According to r2SCAN, Ge9 Pd3 Zr20 [P6_3/mcm, hexagonal] has a volume of 20 Å³/atom.

According to r2SCAN+rVV10, Au1 La1 Se2 [Pbcm, orthorhombic] has a volume of 25 Å³/atom.